Simulation summary

compound	space group	method	remark	result
BaPdO3	P63mc	r²SCAN	-	unit-cell volume 150.9 Å³; number of atoms in the cell 10; volume per atom 15.09 Å³
La3CoSb	Pm-3m	r²SCAN	-	unit-cell volume 146.7 Å³; number of atoms in the cell 5
Ti₃MoCuNi	I4/mmm	CHGNet 0.3.0 (machine-learned potential)	-	unit-cell volume 351.2 Å³; number of formula units Z 4; volume per atom 14.63 Å³
Ag2MgZn3	Cmcm	PET-OMAD-S (machine-learned potential)	-	unit-cell volume 378.3 Å³; number of formula units Z 4; volume per atom 15.76 Å³
BaRuAs	P4/nmm	HSE	-	unit-cell volume 173.2 Å³; number of atoms in the cell 6; volume per atom 28.87 Å³
LiCd₂AlO₄	I4̄2m	GGA-PBEsol	-	unit-cell volume 208.2 Å³; number of formula units Z 2
Cu₂Ge₄SbAs₅	Cm	HSE	-	unit-cell volume 552.7 Å³; number of atoms in the cell 24; volume per atom 23.03 Å³
RbNa₂AcBr₆	R3	r²SCAN+rVV10	-	unit-cell volume (hexagonal axes, 30 atoms) 1045 Å³
Zr₃Rh₄As₄	Pm	r²SCAN	-	unit-cell volume (11 atoms) 192.8 Å³; volume per atom 17.53 Å³
K₂MnSe₂	Ibam	r²SCAN	not the ground state	unit-cell volume 612.0 Å³; number of atoms in the cell 20
Ti₅VAu₂	P4̄m2	PET-OMat-S (machine-learned potential)	-	unit-cell volume 130.4 Å³; number of atoms in the cell 8
chalcopyrite AgAlS₂	-	GGA-PBEsol	-	unit-cell volume 330.8 Å³; number of atoms in the cell 16